Simulation summary

We ran r²SCAN+rVV10 on Ti3B4(001) [Immm] deposited on RbLaO2(0001) [R-3m] and found that its shortest nearest-neighbour distance across the interface is 4.21 Å and its interface dipole is 2.11 eV.
We ran r²SCAN+rVV10 on MoN(10-10) [P63mc] deposited on SrZrO3(010) [Pnma], coincidence cell 2 and found that its shortest nearest-neighbour distance across the interface is 2.19 Å.
We ran r²SCAN+rVV10 on VN(100) [Fm-3m] deposited on PtP2(100) [Pa-3] and found that its shortest nearest-neighbour distance across the interface is 2.46 Å and its interface dipole is -1.83 eV.
We ran r²SCAN+rVV10 on NiSi(011) [Pnma] deposited on CaNb2O4(011) [Pbcm] and found that its shortest nearest-neighbour distance across the interface is 1.67 Å and its interface dipole is 1.50 eV.